First-principles data

Ga2B (space group P-3m1) by r²SCAN → theoretical density 5.99 g/cm3, decomposition energy (negative if stable) 270 meV atom⁻¹, cohesive energy of the solid 3.69 eV atom⁻¹, DOS(E_F) 0.25 per eV per atom